First-principles data

According to r²SCAN+U, Ca5CuO6 (C2/m, no. 12) has a total spin moment of 0.00 μB per formula unit.
According to r2SCAN meta-GGA, SrPd4Si (Pnma) has a total spin moment of 0.00 μB per formula unit.
At the r2SCAN meta-GGA level, Al4N3Sc6 (C2/m, no. 12) shows a total spin moment of 0.00 μB per formula unit.
At the r2SCAN meta-GGA level, CoGe2 (cobalt digermanide) (Cmce, no. 64) shows a total spin moment of 0.00 μB per formula unit.